First-principles data

Formula & Symmetry & Theory & Result \\
\hline
Pt$_3$NiAl$_2$ & Pmma & DFT (PBE) & unit cell volume 340.8 Å³; number of atoms in the cell 24 \\
ZrPdPtSi$_2$ & I$\bar{4}$m2 & BEEF-vdW & unit cell volume 162.5 Å³; number of atoms in the cell 10; volume per atom 16.25 Å³ \\
Ba$_2$LuSbO$_6$ & Fm$\bar{3}$m & vdW-DF2 & unit cell volume (Z = 4) 631.4 Å³; volume per atom 15.79 Å³ \\
SnW$_7$Si$_{16}$O$_{48}$ & C2 & r2SCAN+U & unit cell volume (144 atoms) 1774 Å³ \\
Tl2PbSnTe4 & C2/m & PET-OMAD-S (machine-learned potential) & unit cell volume (16 atoms) 510.9 Å³ \\
Cu$_2$AuIn & P4/mmm & optPBE-vdW & unit cell volume (Z = 1) 64.72 Å³ \\
SrFe2O4 & Ama2 & PBE+U & unit cell volume (28 atoms) 440.4 Å³ \\
PaGe$_2$ & Cmmm & DFT (r2SCAN) & unit cell volume (12 atoms) 254.4 Å³ \\
Zr$_3$Co$_2$CuSn$_3$ & Imm2 & DFT (r2SCAN) & unit cell volume 348.8 Å³; number of atoms in the cell 18; volume per atom 19.38 Å³ \\
Ti$_4$AlC$_2$As & P$\bar{6}$m2 & MACE-MPA-0 (machine-learned potential) & unit cell volume (Z = 1) 108.2 Å³ \\
RbY$_2$TlSe$_4$ & P$\bar{6}$m2 & PET-OMAD-S (machine-learned potential) & unit cell volume 229.4 Å³; number of formula units Z 1 \\
TiRuCN & P$\bar{3}$m1 & optB88-vdW & unit cell volume (Z = 2) 81.50 Å³; volume per atom 10.19 Å³ \\
monoclinic HfO$_2$ & P2$_1$/c & MACE-MPA-0 (machine-learned potential) & unit cell volume (Z = 4) 141.0 Å³ \\
W2NiCu & P-1 & DFT (r2SCAN) & unit cell volume 1090 Å³; number of formula units Z 20; volume per atom 13.63 Å³ \\
K$_2$W$_3$Mo$_3$Se$_6$ & Pm & DFT (r2SCAN) & unit cell volume 330.0 Å³; number of formula units Z 1 \\
Hg$_5$S$_3$Se$_2$ & R3m & DFT (PBE) & unit cell volume (hexagonal axes) 855.3 Å³; number of formula units Z 3; volume per atom 28.51 Å³ \\
TaW$_5$Au$_2$ & P$\bar{4}$m2 & PET-OMAD-S (machine-learned potential) & unit cell volume 128.6 Å³; number of formula units Z 1; volume per atom 16.08 Å³ \\
CaWO4 & I41/a & MACE-MPA-0 (machine-learned potential) & unit cell volume 328.9 Å³; number of formula units Z 4 \\
ClF·HF & P21 & rev-vdW-DF2 & unit cell volume (Z = 2) 129.0 Å³; volume per atom 16.13 Å³ \\
CoPtNi & P3m1 & EAM (force field) & unit cell volume (3 atoms) 36.64 Å³ \\
ZrTi$_2$ZnIn$_2$ & I4/mmm & DFT (PBEsol) & unit cell volume (Z = 4) 436.9 Å³ \\
HgZnSSe & P3m1 & Stillinger-Weber (force field) & unit cell volume 287.0 Å³; number of formula units Z 3 \\
Pb$_2$ZnWO$_6$ & Fm$\bar{3}$m & DFT (PBEsol) & unit cell volume (Z = 4) 505.7 Å³ \\
ZrTiS4 & P-4m2 & DFT (PBE) & unit cell volume 117.6 Å³; number of formula units Z 1 \\